r²SCAN+rVV10 predicts that Pb2LaCl2F5 (space group Cmcm) has a magnetic moment of 0.00 μB per formula unit.
r2SCAN meta-GGA predicts that NbO (space group Pm-3m) has a magnetic moment of 0.00 μB per formula unit.
r²SCAN+rVV10 predicts that MnV2O5 (space group Cmcm) has a magnetic moment of 0.00 μB per formula unit.
HSE06 hybrid DFT predicts that Fe11Ti5O24 (space group P1) (remark: the magnetic order is undecided) has a magnetic moment of 12.0 μB per formula unit.